First-principles data

According to r²SCAN, PbSb2O6-type strontium metaantimonate has a conventional cell volume of 130.9 Å³ and a number of formula units Z of 1. At the LDA level, the mercury zinc sulfide HgZnS₂ [P3m1, no. 156] shows a conventional cell volume of 86.97 Å³, a number of formula units Z of 1 and a volume per atom of 21.74 Å³. At the r²SCAN level, Cs₅SbTe₄O₄F₂₆ [P1, no. 1] shows a conventional cell volume of 729.6 Å³ and a number of atoms in the cell of 40. According to PET-OMat-S (machine-learned potential), the Fe-Co-Pt-Cu compound Fe₅Co₆Pt₂Cu [P4mm, no. 99] has a conventional cell volume of 169.0 Å³, a number of formula units Z of 1 and a volume per atom of 12.07 Å³. According to r²SCAN, the magnesium scandium nitride MgSc₂N [P6₃/mmc, no. 194] has a conventional cell volume of 143.1 Å³ and a number of formula units Z of 2. According to PET-MAD-S 1.6+D3(BJ) (machine-learned potential), BaSiCl4F2 [I4/mmm] has a conventional cell volume (16 atoms) of 465.8 Å³. At the GGA-PBE level, C40 TaSi2 [P6222] shows a conventional cell volume of 131.9 Å³ and a number of atoms in the cell of 9. At the r2SCANh level, Si₂BP [I4̄2d, no. 122] shows a conventional cell volume (Z = 4) of 242.1 Å³ and a volume per atom of 15.13 Å³. At the PET-OMat-S (machine-learned potential) level, Ti6RuTeSe [P-62m] shows a conventional cell volume of 308.9 Å³ and a number of formula units Z of 2. According to MS2, Pd2AgZn [Fm-3m] has a conventional cell volume (Z = 4) of 235.7 Å³. At the GGA-PBEsol level, MnP-type nickel monosilicide [Pnma, no. 62] shows a conventional cell volume (Z = 4) of 94.46 Å³. At the r²SCAN level, the Nb-Au compound Nb₄Au [I4/m, no. 87] shows a conventional cell volume of 179.1 Å³ and a number of formula units Z of 2. According to r2SCAN+rVV10, Mg₂Eu₃P₂Br₄ [P3̄m1, no. 164] has a conventional cell volume (Z = 1) of 318.3 Å³. At the r2SCAN+U level, the sodium manganese indium oxide Na₂MnIn₂O₆ [C2/m, no. 12] shows a conventional cell volume (Z = 2) of 279.0 Å³. At the HSE06+D3 level, MgCaP₂Te₃Se₃ [P1, no. 1] shows a conventional cell volume (10 atoms) of 292.0 Å³. At the r²SCAN level, AlGaBeSiN₄ [I4̄, no. 82] shows a conventional cell volume (16 atoms) of 152.8 Å³. At the HISS level, the magnesium hafnium arsenide MgHf₃As₄ [Pm3̄m, no. 221] shows a conventional cell volume of 157.8 Å³ and a number of formula units Z of 1. At the PBE+D3 level, fcc Sb [Fm-3m] shows a conventional cell volume (4 atoms) of 106.7 Å³. According to r2SCAN+D4, bismuth triselenide [C2/m, no. 12] has a conventional cell volume of 584.6 Å³ and a number of formula units Z of 4. At the r2SCAN+D3(BJ)-ATM level, the rubidium scandium telluride RbScTe₂ [R3̄m, no. 166] shows a conventional cell volume (hexagonal axes, 12 atoms) of 404.2 Å³. According to r²SCAN, Cu₂RhTi₂Ge₂Si₂ [P4/nmm, no. 129] has a conventional cell volume (18 atoms) of 256.5 Å³. According to PET-OMat-S (machine-learned potential), ordered Si₀.₅Ge₀.₅ [P6₃/mmc, no. 194] (remark: doubtful: it relaxed to a cell whose proportions differ from the given one's by over 8%) has a conventional cell volume (4 atoms) of 73.68 Å³. According to HSE06, GaGeO₃ [P3̄1m, no. 162] has a conventional cell volume (10 atoms) of 124.8 Å³ and a volume per atom of 12.48 Å³. According to rVV10, rocksalt barium monoxide has a conventional cell volume of 173.4 Å³ and a number of atoms in the cell of 8.